La2YbPd2 (Cmmm) by r2SCAN → volume of the unit cell 282.7 Å³, number of formula units Z 2
barium calcium tungstate (C2/m) by r2SCANh → volume of the unit cell (Z = 2) 295.0 Å³
Cd3In2GeO8 (Cm) by PBEsol → volume of the unit cell 377.4 Å³, number of atoms in the cell 28
CsNaH2 (P4/nmm) by r2SCAN+rVV10 → volume of the unit cell 175.4 Å³, number of formula units Z 2